| Compound | Space group | Functional | States at the Fermi level [per eV per atom] |
|---|---|---|---|
| La3Co | P63/mcm | r²SCAN | 1.18 |
| LaRuAl3 | P63/mmc | r²SCAN | 0.22 |
| TaNi8 | I4/mmm | r²SCAN | 1.07 |
| Sr2AuIn7 | P4mm | r²SCAN | 0.25 |
| PdRh2Te4 | C2/m | r²SCAN | 0.46 |
| Mn2PdN | R-3m | r²SCAN | 0.28 |
| Sr2CuAl7 | P-4m2 | r²SCAN | 0.26 |
| KLiUSe3 | Cmcm | r2SCAN+rVV10 | 0.34 |
| Ba2Y3Te6 | C2/m | r2SCAN+rVV10 | 0.30 |
| YMnRu | Imma | r²SCAN | 0.71 |
| HfCo2Si2 | I4/mmm | r²SCAN | 0.40 |
| V11Rh | Immm | r²SCAN | 1.13 |
| Ta2Be3Al | P63/mmc | r²SCAN | 0.53 |
| YFeSn2 | P-1 | r²SCAN | 0.27 |
| MnZn5 | Cmmm | r²SCAN | 0.30 |
| Ba3SrIn4 | P4/mmm | r²SCAN | 0.11 |